Q: What does r2SCAN meta-GGA give for K2Zn2Si8O19 (C2)?
A: The volume is 13.4 Å³ per atom.

Task: estimate the r2SCAN+U result for Li4MnO3 (P63/mmc).
Answer: largest atomic moment 3.89 μB, magnetisation 0.00 T and lead of parallel spins over the best other order -123 meV per magnetic atom

Task: estimate the r2SCAN meta-GGA result for Ca2Ag2In (P4/mbm).
Answer: resistivity times mean free path along worst axis 17.6 ×10⁻¹⁶ Ω m²

Q: What does HSE06 hybrid DFT give for arsenic-site tellurium in BaAs2 (Pc) (site 2a at 0.9 0.35 0.71)?
A: The transition level above valence band (+1/0) is 0.65 eV, the transition level below conduction band (+1/0) is 0.17 eV, the transition level above valence band (0/-1) is 0.65 eV and the transition level below conduction band (0/-1) is 0.17 eV.